DFT results

- gamma-cesium lead iodide (Pnma): r2SCAN+rVV10 unit cell volume (20 atoms) 934.2 Å³
- ZnGeO$_{2}$ (P4/nmm): rev-vdW-DF2 unit cell volume 108.9 Å³, number of atoms in the cell 8, volume per atom 13.61 Å³
- Cd$_{2}$Ge$_{2}$P$_{3}$Sb (C2): HSE unit cell volume 392.0 Å³, number of formula units Z 2, volume per atom 24.50 Å³
- CuNi$_{2}$Sb$_{2}$O$_{6}$(OH)$_{4}$ (P2$_{1}$/c): r²SCAN unit cell volume 338.6 Å³, number of atoms in the cell 38
- Ta6AgAu3 (Amm2): HSE unit cell volume (Z = 2) 350.7 Å³, volume per atom 17.54 Å³
- NiGe$_{3}$ (C2/m): r²SCAN unit cell volume (Z = 36) 2556 Å³, volume per atom 17.75 Å³
- BaPt (P63/mmc): r²SCAN unit cell volume 123.9 Å³, number of atoms in the cell 4
- RbSnInBr$_{4}$Cl$_{2}$ (C2): LDA unit cell volume 612.9 Å³, number of atoms in the cell 18
- ordered AlP$_{0.25}$As$_{0.75}$ (P$\bar{4}$m2): r²SCAN unit cell volume (8 atoms) 178.6 Å³, volume per atom 22.32 Å³
- rutile-type zirconia (P4$_{2}$/mnm): rigid-ion Morse (force field) unit cell volume (6 atoms) 76.77 Å³, volume per atom 12.79 Å³
- CaLu$_{4}$Si$_{3}$ (P$\bar{6}$c2): r²SCAN unit cell volume (16 atoms) 369.3 Å³
- WC-type tantalum carbide: OFR2 unit cell volume 22.96 Å³, number of formula units Z 1
- Ti$_{2}$Si (I4/mcm): PBEsol+SOC unit cell volume (Z = 4) 181.5 Å³
- Pd$_{3}$CuSn$_{2}$ (P4/mmm): LDA unit cell volume 94.58 Å³, number of atoms in the cell 6
- Sb$_{2}$Co$_{2}$Al$_{2}$O$_{9}$ (Pbam): PBE+U unit cell volume 356.7 Å³, number of atoms in the cell 30
- diiridium phosphide (Fm$\bar{3}$m): GGA-PBEsol unit cell volume (Z = 4) 170.1 Å³